DFT (r2SCAN) gives Ba3In9Sn2 (Immm) an avg. Bader charge (Ba) of 1.21 e, an avg. Bader charge (In) of -0.30 e and an avg. Bader charge (Sn) of -0.46 e.

DFT (r2SCAN) predicts that LaFe2Al (Pmma) has an avg. Bader charge (La) of 1.23 e, an avg. Bader charge (Fe) of -0.58 e and an avg. Bader charge (Al) of -0.07 e.

DFT (r2SCAN) predicts that BaMg2Rh (Cmcm) has an avg. Bader charge (Ba) of 1.05 e, an avg. Bader charge (Mg) of 1.07 e and an avg. Bader charge (Rh) of -3.19 e.

DFT (r2SCAN) predicts that Sr2PtAuP2 (P-6m2) has an avg. Bader charge (Sr) of 1.46 e, an avg. Bader charge (Pt) of -0.89 e, an avg. Bader charge (Au) of -0.62 e and an avg. Bader charge (P) of -0.70 e.

r2SCAN+rVV10 gives ditellurium iodide (Te2I) (Pnma) an avg. Bader charge (Te) of 0.18 e and an avg. Bader charge (I) of -0.35 e.

DFT (r2SCAN) gives Hf2Nb3P2 (C2/m) an avg. Bader charge (Hf) of 1.26 e, an avg. Bader charge (Nb) of 0.35 e and an avg. Bader charge (P) of -1.78 e.

DFT (r2SCAN) predicts that caesium niobate (CsNbO3) (P-1) has an avg. Bader charge (Cs) of 0.88 e, an avg. Bader charge (Nb) of 2.79 e and an avg. Bader charge (O) of -1.22 e.

r2SCAN+U gives TlGdCu2F8 (I422) an avg. Bader charge (Tl) of 0.91 e, an avg. Bader charge (Gd) of 2.38 e, an avg. Bader charge (Cu) of 1.41 e and an avg. Bader charge (F) of -0.76 e.

DFT (r2SCAN) predicts that La2MgAg (P4/mmm) has an avg. Bader charge (La) of 0.97 e, an avg. Bader charge (Mg) of -0.50 e and an avg. Bader charge (Ag) of -1.44 e.

r2SCAN+rVV10 gives SrYAgTe3 (P2_1/m) an avg. Bader charge (Ag) of 0.02 e, an avg. Bader charge (Sr) of 1.50 e, an avg. Bader charge (Y) of 1.86 e and an avg. Bader charge (Te) of -1.13 e.

DFT (r2SCAN) predicts that Y5P4Te (Immm) has an avg. Bader charge (Y) of 1.82 e, an avg. Bader charge (P) of -1.93 e and an avg. Bader charge (Te) of -1.39 e.

DFT (r2SCAN) gives Ba2Ni3Ge2 (Pmma) an avg. Bader charge (Ba) of 1.08 e, an avg. Bader charge (Ni) of -0.30 e and an avg. Bader charge (Ge) of -0.63 e.

r2SCAN+rVV10 gives NaSmSe2 (R-3m) an avg. Bader charge (Na) of 0.86 e, an avg. Bader charge (Sm) of 1.87 e and an avg. Bader charge (Se) of -1.37 e.

DFT (r2SCAN) predicts that rhodium sesquisulfide (Rh2S3) (R-3c) has an avg. Bader charge (Rh) of 0.62 e and an avg. Bader charge (S) of -0.41 e.

DFT (r2SCAN) gives TiAsS (Immm) an avg. Bader charge (Ti) of 1.65 e, an avg. Bader charge (As) of -0.65 e and an avg. Bader charge (S) of -1.00 e.

DFT (r2SCAN) gives V5Mo4Pd (P4/mmm) an avg. Bader charge (V) of 0.73 e, an avg. Bader charge (Mo) of -0.63 e and an avg. Bader charge (Pd) of -1.11 e.

r2SCAN+rVV10 predicts that CsCuZnS2 (Cmme) has an avg. Bader charge (Cs) of 0.81 e, an avg. Bader charge (Cu) of 0.36 e, an avg. Bader charge (Zn) of 0.91 e and an avg. Bader charge (S) of -1.04 e.

r2SCAN+rVV10 predicts that K8I3Br4Cl (R-3m) has an avg. Bader charge (K) of 0.83 e, an avg. Bader charge (I) of -0.81 e, an avg. Bader charge (Br) of -0.84 e and an avg. Bader charge (Cl) of -0.88 e.

DFT (r2SCAN) predicts that russellite BWO has an avg. Bader charge (Bi) of 2.00 e, an avg. Bader charge (W) of 3.10 e and an avg. Bader charge (O) of -1.18 e.

r2SCAN+rVV10 predicts that La2LuSe3 (P-3m1) has an avg. Bader charge (La) of 1.46 e, an avg. Bader charge (Lu) of 1.74 e and an avg. Bader charge (Se) of -1.56 e.

DFT (r2SCAN) gives HfMnFe (Imma) an avg. Bader charge (Hf) of 1.26 e, an avg. Bader charge (Mn) of -0.47 e and an avg. Bader charge (Fe) of -0.79 e.

DFT (r2SCAN) gives ZrCo6Zn6 (Immm) an avg. Bader charge (Zr) of 1.63 e, an avg. Bader charge (Co) of -0.24 e and an avg. Bader charge (Zn) of -0.03 e.

r2SCAN+U predicts that K2CuP4O12 (Cc) has an avg. Bader charge (K) of 0.90 e, an avg. Bader charge (Cu) of 1.38 e, an avg. Bader charge (P) of 3.87 e and an avg. Bader charge (O) of -1.55 e.

DFT (r2SCAN) predicts that TmTc2 (P6_3/mmc) has an avg. Bader charge (Tm) of 1.47 e and an avg. Bader charge (Tc) of -0.74 e.

DFT (r2SCAN) gives Mg14AgSn (P4/mmm) an avg. Bader charge (Mg) of 0.54 e, an avg. Bader charge (Ag) of -4.14 e and an avg. Bader charge (Sn) of -3.41 e.

DFT (r2SCAN) predicts that LaNi2Zn10 (Fmmm) has an avg. Bader charge (La) of 1.40 e, an avg. Bader charge (Ni) of -0.37 e and an avg. Bader charge (Zn) of -0.06 e.

DFT (r2SCAN) predicts that LaNi6Si4 (P-6m2) has an avg. Bader charge (La) of 1.46 e, an avg. Bader charge (Ni) of -0.31 e and an avg. Bader charge (Si) of 0.10 e.

DFT (r2SCAN) predicts that Ta7Mo (C2/m) has an avg. Bader charge (Ta) of 0.09 e and an avg. Bader charge (Mo) of -0.65 e.

DFT (r2SCAN) gives Ba2Sn8Bi (P-1) an avg. Bader charge (Ba) of 1.19 e, an avg. Bader charge (Sn) of -0.27 e and an avg. Bader charge (Bi) of -0.25 e.

DFT (r2SCAN) gives La3TaO7 (Cmmm) an avg. Bader charge (La) of 2.16 e, an avg. Bader charge (Ta) of 3.04 e and an avg. Bader charge (O) of -1.36 e.

DFT (r2SCAN) gives Sc3CoAl (C2/m) an avg. Bader charge (Sc) of 1.14 e, an avg. Bader charge (Co) of -2.83 e and an avg. Bader charge (Al) of -0.61 e.

DFT (r2SCAN) gives ScCu5Ga2 (P4/mmm) an avg. Bader charge (Sc) of 1.50 e, an avg. Bader charge (Cu) of -0.25 e and an avg. Bader charge (Ga) of -0.12 e.